Calculated properties

DFT-PBEsol gives Nb2RuMo (space group C2/m) a unit cell volume (Z = 2) of 126.6 Å³ and a volume per atom of 15.82 Å³. GAM predicts that tetragonal intermetallic Sn3Pb (space group I-42d, tetragonal) has a cell volume V (Z = 4) of 515.0 Å³.